Calculated properties

jeppeite (K2Ti6O13) (C2/m) | LAK | cell volume: 541.0 Å³ | number of atoms in the cell: 42
Gd$_{6}$Co$_{2}$Ga (Immm, no. 71) | r2SCAN | unit-cell volume: 914.4 Å³ | number of atoms in the cell: 36
InIr$_{3}$S$_{6}$ (Pc, no. 7) | r2SCAN | unit cell volume: 341.2 Å³ | number of atoms in the cell: 20 | volume per atom: 17.06 Å³
Hf$_{2}$TaB$_{6}$ (P6/mmm, no. 191) | PBE | conventional cell volume (Z = 1): 87.21 Å³
Cs2Fe2O3 (I213) | PBE+U | unit cell volume (28 atoms): 701.4 Å³ | volume per atom: 25.05 Å³
Ca$_{3}$La$_{3}$(BO$_{3}$)$_{5}$ (P6$_{3}$mc, no. 186) | r2SCAN | cell volume V (Z = 2): 612.6 Å³
Sr5Al2Sn5 (C2/m) | r2SCAN | unit cell volume: 775.4 Å³ | number of atoms in the cell: 24 | volume per atom: 32.31 Å³
InGa$_{5}$P$_{3}$As$_{3}$ (P31m, no. 157) | PBE | cell volume V (12 atoms): 277.3 Å³
Sr2ZnCd3Pb2Si2 (C2) | PET-OMat-S (machine-learned potential) | unit cell volume: 526.1 Å³ | number of formula units Z: 2
TaPt (P4/nmm, no. 129) | optB88-vdW | volume of the unit cell: 67.86 Å³ | number of atoms in the cell: 4
fcc Ir (Fm$\bar{3}$m, no. 225) | r2SCAN+D3 | volume of the unit cell (4 atoms): 56.24 Å³
CaTm2Se4 (P2/m) | r2SCAN+rVV10 | volume of the conventional unit cell (Z = 1): 189.8 Å³
CoNiGe$_{2}$Si$_{2}$ (R$\bar{3}$m, no. 166) | PET-OMat-S (machine-learned potential) | volume of the unit cell (hexagonal axes): 254.0 Å³ | number of formula units Z: 3
Li4Ti5Mn3O16 (Cm) | PBE+U | cell volume V (56 atoms): 600.3 Å³
Ga$_{2}$AlSb$_{3}$ (I$\bar{4}$m2, no. 119) | PBE | unit cell volume (Z = 2): 363.2 Å³
InAu$_{2}$SbBi$_{2}$ (R3m, no. 160) | r2SCAN | unit cell volume (hexagonal axes, 18 atoms): 489.3 Å³ | volume per atom: 27.18 Å³
Cu$_{7}$AgS$_{4}$ (Cm, no. 8) | vdW-DF-C09 (remark: doubtful: it relaxed to a cell whose proportions differ from the given one's by over 8%) | unit cell volume: 342.6 Å³ | number of formula units Z: 2 | volume per atom: 14.28 Å³
Cs3Al2F9 (R-3m) | r2SCAN | volume of the unit cell (hexagonal axes): 679.1 Å³ | number of atoms in the cell: 42 | volume per atom: 16.17 Å³
CsRb$_{3}$Au$_{4}$O$_{4}$ (Imm2, no. 44) | PBEsol | unit-cell volume: 581.5 Å³ | number of formula units Z: 2
Cu3SbSe4 (I-42m) | r2SCAN | unit cell volume: 362.1 Å³ | number of atoms in the cell: 16
TiW$_{2}$Co (Imm2, no. 44) | PBEsol | unit cell volume (8 atoms): 114.3 Å³
ZrGaAl$_{2}$ (I4/mmm, no. 139) | LDA | unit cell volume (8 atoms): 134.1 Å³
Zr$_{3}$NbO$_{8}$ (P$\bar{4}$3m, no. 215) | PBEsol | unit cell volume: 130.7 Å³ | number of atoms in the cell: 12 | volume per atom: 10.89 Å³
Rh$_{8}$Co (I4/mmm, no. 139) | PBEsol (remark: not the ground state) | unit-cell volume: 237.3 Å³ | number of atoms in the cell: 18
Li$_{2}$CuCl$_{3}$ (P$\bar{3}$m1, no. 164) | PET-OMAD-S+D3(BJ) (machine-learned potential) | cell volume V (Z = 1): 91.70 Å³ | volume per atom: 15.28 Å³
LiBaP (P$\bar{6}$m2, no. 187) | LAK | volume of the unit cell: 77.55 Å³ | number of formula units Z: 1 | volume per atom: 25.85 Å³
Ag3Zn3Sn2 (Pm) | PBEsol | unit cell volume: 146.9 Å³ | number of formula units Z: 1 | volume per atom: 18.36 Å³
Hf$_{4}$InC$_{2}$As (P$\bar{6}$m2, no. 187) | PBEsol | cell volume V: 130.9 Å³ | number of atoms in the cell: 8
Sr3CaRh2Ag2N2 (Fmmm) | r2SCAN+SOC | cell volume: 857.9 Å³ | number of formula units Z: 4
TiZr (Pmma, no. 51) | PBEsol | volume of the unit cell: 78.37 Å³ | number of atoms in the cell: 4
ZrSiC$_{2}$ (P$\bar{4}$m2, no. 115) | PBEsol | unit cell volume: 52.49 Å³ | number of atoms in the cell: 4
Cd$_{2}$Zn$_{2}$S$_{3}$Te (P3m1, no. 156) | MACE-MPA-0 (machine-learned potential) | conventional cell volume: 204.7 Å³ | number of formula units Z: 1 | volume per atom: 25.59 Å³